Calculated properties

formula; space group; method; result; measured
tetragonal IrCoBaAs2; I-4m2, tetragonal; r2SCAN meta-GGA; "modulus of rigidity 34.4 GPa; Young modulus 89.6 GPa; Poisson ratio (ν) 0.30; crystal density 8.51 g cm⁻³; modulus of hydrostatic compression 75.0 GPa; universal anisotropy factor A_U 0.47"; -
tetragonal CoMnBaP2; I-4m2, tetragonal; r2SCAN meta-GGA; "modulus of rigidity 47.7 GPa; Young modulus 114 GPa; Poisson ratio (ν) 0.20; crystal density 5.40 g cm⁻³; modulus of hydrostatic compression 62.7 GPa; universal anisotropy factor A_U 0.20"; -
Zr2AlN; Cmcm; r2SCAN meta-GGA; "modulus of rigidity 102 GPa; Young modulus 252 GPa"; -
hexagonal Sn3Rh9Y3As2; P-62m, hexagonal; r2SCAN meta-GGA; "modulus of rigidity 68.2 GPa; Young modulus 180 GPa; Poisson ratio (ν) 0.32; crystal density 9.60 g cm⁻³; modulus of hydrostatic compression 163 GPa; universal anisotropy factor A_U 0.03"; -
tetragonal AuPtPdZr; I-4m2, tetragonal; r2SCAN meta-GGA; "modulus of rigidity 77.0 GPa; Young modulus 204 GPa; Poisson ratio (ν) 0.33; crystal density 14.6 g cm⁻³; modulus of hydrostatic compression 195 GPa; universal anisotropy factor A_U 0.45"; -
rhombohedral Sn4AsP3; R-3, rhombohedral; r2SCAN+rVV10; "modulus of rigidity 14 GPa; Young modulus 34 GPa"; -
orthorhombic Pd2GdGe; Pnma, orthorhombic; r2SCAN meta-GGA; "modulus of rigidity 41.0 GPa; Young modulus 111 GPa; Poisson ratio (ν) 0.35; crystal density 9.93 g cm⁻³; modulus of hydrostatic compression 123 GPa; universal anisotropy factor A_U 0.30"; -
triclinic Rb2Sb2Se3S; P1, triclinic; r2SCAN+rVV10; "modulus of rigidity 6.3 GPa; Young modulus 16.6 GPa; Poisson ratio (ν) 0.32; crystal density 4.13 g cm⁻³; modulus of hydrostatic compression 13.2 GPa; universal anisotropy factor A_U 8.8"; -
tetragonal Co4MgScB4; P4/mmm, tetragonal; r2SCAN meta-GGA; "modulus of rigidity 120 GPa; Young modulus 297 GPa"; -
Y7ZrW4N16; R-3m; r2SCAN meta-GGA; "modulus of rigidity 91 GPa; Young modulus 236 GPa"; -
rhombohedral AgBa2O2F; R-3m, rhombohedral; r2SCAN meta-GGA; "modulus of rigidity 13.0 GPa; Young modulus 36.0 GPa; Poisson ratio (ν) 0.38; crystal density 5.32 g cm⁻³; modulus of hydrostatic compression 48.0 GPa; universal anisotropy factor A_U 0.24"; -
tetragonal Ag3BaSi; P4/nmm, tetragonal; r2SCAN meta-GGA; "modulus of rigidity 22 GPa; Young modulus 60 GPa"; -
monoclinic Na2Sb2C2O4F6; C2/c, monoclinic; r2SCAN meta-GGA; "modulus of rigidity 15.5 GPa; Young modulus 39.3 GPa; Poisson ratio (ν) 0.27; crystal density 3.68 g cm⁻³; modulus of hydrostatic compression 25.2 GPa; universal anisotropy factor A_U 1.8"; -
cubic ZrMg7; Fm-3m, cubic; r2SCAN meta-GGA; "modulus of rigidity 19.1 GPa; Young modulus 50.5 GPa; Poisson ratio (ν) 0.32; crystal density 2.40 g cm⁻³; modulus of hydrostatic compression 46.4 GPa; universal anisotropy factor A_U 7.0"; -
monoclinic Ga2PtSc8; C2/m, monoclinic; r2SCAN meta-GGA; "modulus of rigidity 33.8 GPa; Young modulus 87.8 GPa; Poisson ratio (ν) 0.30; crystal density 4.86 g cm⁻³; modulus of hydrostatic compression 71.6 GPa; universal anisotropy factor A_U 1.1"; -
tetragonal ZnW4V5; P4/mmm, tetragonal; r2SCAN meta-GGA; "modulus of rigidity 66.1 GPa; Young modulus 180 GPa; Poisson ratio (ν) 0.36; crystal density 12.2 g cm⁻³; modulus of hydrostatic compression 208 GPa"; -
orthorhombic Rb5SiAs3; Pnma, orthorhombic; r2SCAN+rVV10; "modulus of rigidity 9.9 GPa; Young modulus 25.5 GPa; Poisson ratio (ν) 0.28; crystal density 3.71 g cm⁻³; modulus of hydrostatic compression 19.1 GPa; universal anisotropy factor A_U 0.20"; -
cubic RuCr3N; Pm-3m, cubic; r2SCAN meta-GGA; "modulus of rigidity 110 GPa; Young modulus 270 GPa; Poisson ratio (ν) 0.22; crystal density 7.63 g cm⁻³; modulus of hydrostatic compression 164 GPa; universal anisotropy factor A_U 0.08"; -
tetragonal InZn7Ca2; P-4m2, tetragonal; r2SCAN meta-GGA; "modulus of rigidity 22.5 GPa; Young modulus 60.1 GPa; Poisson ratio (ν) 0.33; crystal density 5.56 g cm⁻³; modulus of hydrostatic compression 60.1 GPa; universal anisotropy factor A_U 0.89"; -
hexagonal GaInSe3; P6_1, hexagonal; r2SCAN+rVV10; "modulus of rigidity 18.0 GPa; Young modulus 45.8 GPa; Poisson ratio (ν) 0.27; crystal density 5.27 g cm⁻³; modulus of hydrostatic compression 33.3 GPa; universal anisotropy factor A_U 0.07"; -
orthorhombic CoFeLa; Imma, orthorhombic; r2SCAN meta-GGA; "modulus of rigidity 23 GPa; Young modulus 62 GPa"; -
rhombohedral Mn3CoO8; R-3m, rhombohedral; r2SCAN+U+rVV10; "modulus of rigidity 51.6 GPa; Young modulus 127 GPa; Poisson ratio (ν) 0.23; crystal density 4.71 g cm⁻³; modulus of hydrostatic compression 46.3 GPa; universal anisotropy factor A_U 12"; -
GdCuZn2; Pnma; r2SCAN+rVV10; "modulus of rigidity 30 GPa; Young modulus 82 GPa"; -
tetragonal germanium dioxide; -; r2SCAN meta-GGA; "modulus of rigidity 149 GPa; Young modulus 373 GPa"; shear modulus 150 GPa (tetragonal), Young's modulus 378 GPa (tetragonal, isotropic average)